DFT results

Calculations on monoclinic Hg4SiS6 (space group Cc) with the RPA on a reaction (on r2SCAN's orbitals, with some energies from r2SCAN) (remark: with the correction of another form of a product) yield a ΔE_RPA for loss of S(s) of 0.43 eV per S atom.